Simulation summary

Calculations on NiAs-type VP with PET-OMat-S (machine-learned potential) yield a unit cell volume of 53.07 Å³ and a number of atoms in the cell of 4.

Calculations on NbIrAgAl [F4̄3m] with optB88-vdW yield a unit-cell volume (16 atoms) of 260.1 Å³ and a volume per atom of 16.26 Å³.

Calculations on Ti₂WNi [Fm3̄m] with GGA-PBEsol yield a cell volume of 227.3 Å³ and a number of atoms in the cell of 16.

With SevenNet-l3i5 (machine-learned potential), we obtain for VCr₂Pd [Ama2] a volume of the conventional unit cell (16 atoms) of 209.7 Å³.

Calculations on Zr3Te [Pm-3n] with r²SCAN yield a cell volume (Z = 2) of 176.1 Å³.

With r²SCAN, we obtain for Pd₆InBi₁₁ [Cm] a unit cell volume (36 atoms) of 915.8 Å³.

Calculations on Sr₄O₃ [P4̄3m] with LAK yield a unit cell volume (7 atoms) of 189.6 Å³ and a volume per atom of 27.08 Å³.

With r²SCAN, we obtain for Cs₂Sr₃Ti₄O₁₁F₂ [Fmm2] a unit-cell volume (88 atoms) of 1224 Å³ and a volume per atom of 13.91 Å³.

Calculations on GaAlBN₃ [P2₁] with r²SCAN yield a volume of the unit cell of 244.8 Å³ and a number of formula units Z of 4.

Calculations on HfPtSi [P6̄2m] with r²SCAN yield a cell volume (Z = 3) of 144.8 Å³ and a volume per atom of 16.09 Å³.

With HSE06+D3, we obtain for C27H20OS2 [P-1] a conventional cell volume of 1046 Å³, a number of formula units Z of 2 and a volume per atom of 10.46 Å³.

Calculations on MoN₂ [P6̄m2] with MACE-MPA-0+D3(BJ) (machine-learned potential) yield a conventional cell volume of 27.79 Å³, a number of atoms in the cell of 3 and a volume per atom of 9.264 Å³.